Simulation summary

DFT-LDA predicts that orthorhombic silicon(IV) sulfide (remark: doubtful: it relaxed to a cell whose proportions differ from the given one's by over 8%) has a volume of the unit cell (Z = 4) of 272.2 Å³.

r2SCAN meta-GGA predicts that CoV8 in I4/mmm has a unit-cell volume (Z = 2) of 229.9 Å³ and a volume per atom of 12.77 Å³.